Calculated properties

1. ZrIrCu (#63): r²SCAN density 11.75 g/cm³, energy above competing phases -1 meV/atom, cohesive energy 6.22 eV/atom, states at Fermi level 0.59 per eV per atom
2. zinc blende indium monophosphide (#216): r²SCAN density 4.70 g/cm³, energy above competing phases -281 meV/atom, cohesive energy 3.27 eV/atom; vs measured: density 4.81 g/cm³, cohesive energy 3.36 eV per atom (zincblende)
3. 2H-barium manganese trioxide (#194): r²SCAN density 5.88 g/cm³, cohesive energy 5.38 eV/atom; vs measured: BaMnO3 (β, hexagonal, P63/mmc): density 6.11 g/cm³ (X-ray density)
4. CuHgBe<sub>2</sub>GaTe<sub>5</sub> (#4): r2SCAN+rVV10 density 6.24 g/cm³, energy above competing phases 29 meV/atom
5. magnesium tetraborate (#178): r²SCAN density 3.25 g/cm³, energy above competing phases 31 meV/atom, cohesive energy 6.53 eV/atom
6. ErPt<sub>2</sub>Si<sub>2</sub> (#139): r²SCAN (remark: elastically unstable) density 12.1 g/cm³
7. BaAuGa<sub>3</sub> (#107): r²SCAN density 7.977 g/cm³, mean distance to the nearest neighbour 2.810 Å, lattice constant a 4.525 Å, lattice constant c 11.05 Å, mean distance from the Ga site to its first shell of neighbours 2.683 Å
8. Pd<sub>2</sub>S (#92): r2SCAN+rVV10 density 8.58 g/cm³, energy above competing phases 123 meV/atom, cohesive energy 4.21 eV/atom, states at Fermi level 0.23 per eV per atom
9. ZnMnGeO<sub>4</sub> (#62): r2SCAN+U density 5.19 g/cm³, energy above competing phases 23 meV/atom
10. Fe<sub>7</sub>Co<sub>11</sub> (#123): r²SCAN density 8.48 g/cm³, energy above competing phases 2 meV/atom, cohesive energy 4.87 eV/atom, states at Fermi level 0.45 per eV per atom
11. Sc3TaO7 (Cm): r²SCAN density 4.94 g/cm³, energy above competing phases 87 meV/atom, cohesive energy 7.19 eV/atom
12. glassy TiO<sub>2</sub>–Nb<sub>2</sub>O<sub>5</sub>–La<sub>2</sub>O<sub>3</sub> (76.5 mol% TiO<sub>2</sub>, 14.8 mol% Nb<sub>2</sub>O<sub>5</sub>, 8.6 mol% La<sub>2</sub>O<sub>3</sub>): r2SCAN+rVV10 (remark: a learned potential made the glass) density 4.59 g/cm³
13. Li<sub>8</sub>Bi<sub>2</sub>Te (#71): r²SCAN density 4.49 g/cm³, energy above competing phases 23 meV/atom, cohesive energy 2.53 eV/atom
14. Au<sub>5</sub>ZnSi (#123): r²SCAN density 14.94 g/cm³, energy above competing phases 34 meV/atom, cohesive energy 3.38 eV/atom, states at Fermi level 0.31 per eV per atom
15. thortveitite-type In2Ge2O7 (C2/m): r²SCAN density 5.66 g/cm³, energy above competing phases -5 meV/atom, cohesive energy 4.79 eV/atom
16. amorphous Co37Ni30Fe20Ta13: r²SCAN (remark: a learned potential made the glass) density 10.281 g/cm³, mean coordination 12.45, mean bond length 2.571 Å, formation energy 0.031 eV/atom